Computed values

formula; space group; method; result
Ca3CdZn2N2As2; Pm, #6; DFT (PBEsol); "volume of the unit cell 181.3 Å³; number of formula units Z 1"
CaMgAuIn intermetallic; Cmc21, #36; PET-MAD-S 1.6 (machine-learned potential); "cell volume V 373.4 Å³; number of formula units Z 4"
CoBTe3; P21, #4; r²SCAN+rVV10; "unit cell volume (Z = 16) 1834 Å³; volume per atom 22.93 Å³"
Sr3Pd8Bi intermetallic; R3m, #160; DFT (r2SCAN); "volume of the unit cell (hexagonal axes) 720.7 Å³; number of formula units Z 3"
InB3As4; P-4m2, #115; DFT-LDA; unit cell volume (8 atoms) 130.1 Å³
RbCuHfS3; Cmcm; r²SCAN+rVV10; "cell volume V 525.6 Å³; number of formula units Z 4"
Mg3HgO4 (magnesium mercury oxide); Imm2, #44; optPBE-vdW; "volume of the unit cell 208.0 Å³; number of formula units Z 2"
AuCu5Sn6 intermetallic; C2/m, #12; DFT (PBE); "volume of the unit cell 482.2 Å³; number of atoms in the cell 24"
BaMgAg2 intermetallic; R-3m, #166; r²SCAN+rVV10+SOC; conventional cell volume (hexagonal axes, 12 atoms) 336.0 Å³
Fe3VO6 (iron vanadium oxide); Ibca, #73; r²SCAN+U; "volume of the conventional unit cell 834.4 Å³; number of atoms in the cell 80"
Mo2VSe4Te2; P3m1, #156; rev-vdW-DF2; "volume of the unit cell 202.8 Å³; number of formula units Z 1"
W31Ru intermetallic; Fm-3m, #225; DFT (r2SCAN); "cell volume 2029 Å³; number of formula units Z 4"
MgNi6Ga intermetallic; P4/mmm, #123; DFT (PBEsol); "unit cell volume 90.48 Å³; number of formula units Z 1"
LaBi4AgS8; R3m; LC-ωPBE; "unit cell volume (hexagonal axes) 1196 Å³; number of atoms in the cell 42; volume per atom 28.48 Å³"
BaGaGeH; P3m1, #156; DFT (r2SCAN); "volume of the conventional unit cell (Z = 1) 85.16 Å³; volume per atom 21.29 Å³"
Pb2TiSnO6; I4mm; DFT (PBEsol); cell volume V (Z = 2) 258.7 Å³
SnSiO4; Cmmm, #65; DFT (PBEsol); "unit cell volume 119.3 Å³; number of formula units Z 2"
Ga4Ge3O12; C2/m, #12; DFT (r2SCAN); "unit cell volume 388.4 Å³; number of formula units Z 2"
CaCu3Si2Ge2O12; C2/m; r²SCAN+rVV10; "unit cell volume 352.5 Å³; number of atoms in the cell 40"
Ti8Mn3Ag; P4/mmm; PET-OMat-S (machine-learned potential); "cell volume V (12 atoms) 183.7 Å³; volume per atom 15.31 Å³"
Li4Mg5Ta2O12 (lithium magnesium tantalum oxide); F222, #22; DFT (r2SCAN); "cell volume 881.4 Å³; number of formula units Z 4"
HfTiAsP; P-3m1, #164; PET-MAD-S 1.6 (machine-learned potential); "unit cell volume (8 atoms) 139.8 Å³; volume per atom 17.48 Å³"
AlInGaPSb2; C2221; PET-OMAD-S (machine-learned potential); "unit cell volume 657.8 Å³; number of formula units Z 4; volume per atom 27.41 Å³"
Nb6AlAs (niobium aluminum arsenide); Pm-3, #200; DFT-LDA; unit cell volume (8 atoms) 131.8 Å³